Task: estimate the r2SCAN result for FeAlGe in I4mm.
Answer: cell volume 77.90 Å³ and number of formula units Z 2

Q: What does r2SCAN+rVV10 give for γ-dicalcium silicate in Pnma?
A: The volume of the conventional unit cell (28 atoms) is 380.0 Å³.

Q: What does MACE-MPA-0 (machine-learned potential) give for Ag₆Bi₂SC₄O₁₆ in Fd3̄?
A: The unit cell volume is 3365 Å³ and the number of atoms in the cell is 232.

Task: estimate the r2SCAN+rVV10 result for Ac2PbSb4 in P-4m2.
Answer: conventional cell volume 244.0 Å³ and number of atoms in the cell 7